DFT results

When CHf$_2$N$_2$Zr (P3m1) (under uniaxial strain of +3% in the [11$\bar{2}$0] direction) is calculated with SevenNet-l3i5 (machine-learned potential), the minimum optical phonon frequency ω$_{min}$ at the Γ point (imaginary modes negative) is 80.19 cm-1. When interstitial H in wurtzite BeTe (P63mc) is calculated with HSE06, the E(+1/-1) - E$_{VBM}$ is 0.67 eV and the E$_{CBM}$ - E(+1/-1) is 2.25 eV. When LiSc2NbO6 (R3) is calculated with optB86b-vdW (remark: doubtful: it includes the strain energy of another functional's geometry), the E$_{form}$ is -3.20 eV atom⁻¹. We ran LDA on C$_5$Nb$_2$Si$_2$Zr (P3m1) (remark: doubtful: it includes the strain energy of another functional's geometry) and found that its E$_{form}$ is 0.09 eV atom⁻¹. When Be$_3$Cd$_4$O$_{12}$Si$_3$Te (P$\bar{4}$3n) is calculated with r2SCAN (remark: signs depend on the cell's orientation), the linear electro-optic coefficient r$_{41}$ is 1.77 pm/V. When UOsB4 (Cmmm) is calculated with r2SCAN, the stiffness coefficient c$_{11}$ is 559 GPa, the stiffness coefficient c$_{12}$ is 95.8 GPa, the stiffness coefficient c$_{13}$ is 113 GPa, the stiffness coefficient c$_{22}$ is 536 GPa, the stiffness coefficient c$_{23}$ is 149 GPa and the stiffness coefficient c$_{33}$ is 450 GPa. We ran a dielectric-dependent hybrid + spin-orbit coupling on the β-AlGaO$_3$/β-Al$_{0.5}$Ga$_{1.5}$O$_3$ heterojunction, pseudomorphic on β-Ga$_2$O$_3$($\bar{2}$01) (remark: this method failed a lab check: barrier for holes) and found that its valence band offset ΔE$_v$ (positive if lower in β-Al$_{0.5}$Ga$_{1.5}$O$_3$) is -0.153 eV. We ran r2SCAN with HSE06 band edges on an In interstitial in praseodymium indate (Pnma) (growth conditions most conducive to defect formation) (remark: further charges may be stable) and found that its formation energy with the Fermi level at midgap is 3.38 eV. We ran r2SCAN on AgO$_4$SeTl (I$\bar{4}$) and found that its thallium 6s occupation number per atom is 1.9, its normalized first moment of the occupied Tl 6s projected density of states about the VBM is -3.38 eV, its thallium 6p occupation number per atom is 0.6, its normalized first moment of the occupied Tl 6p projected density of states about the VBM is -3.11 eV, its silver 4d occupation number per atom is 9.8 and its normalized first moment of the occupied Ag 4d projected density of states about the VBM is -1.85 eV. We ran r2SCAN on BaCaFeN$_2$ (C2/m) and found that its hydrostatic pressure coefficient of the energy gap is -3.8 meV/GPa, its calculated ∂E$_g$/∂(ln V) is 0.21 eV, its calculated slope of the minimum direct gap vs. ln(V/V$_0$) is -0.35 eV, its logarithmic volume derivative of the magnetic moment is 0.36 and its K is 55.6 GPa. We ran r2SCAN on Ag$_8$Al$_4$Ba (I4/mmm) and found that its spectral width of the hyperbolic regime is 0.00 eV and its mean ε2 over 800–2500 nm (interband only, no Drude term) is 36. When AlCo$_4$Mn$_3$ (I4/mmm) is calculated with r2SCAN, the manganese 3d occupation number per atom is 5.8, the occupied Mn 3d band center relative to the Fermi level is -2.15 eV, the cobalt 3d occupation number per atom is 7.9, the occupied Co 3d band center relative to the Fermi level is -1.78 eV, the aluminum 3p occupation number per atom is 2.7 and the occupied Al 3p band center relative to the Fermi level is -3.50 eV.